DFT results

* MnBe2 (P63/mmc, #194): r2SCAN meta-GGA cell volume (Z = 4) 112.2 Å³
* Te3O7 (C2, #5): r2SCAN meta-GGA cell volume 311.4 Å³, number of formula units Z 2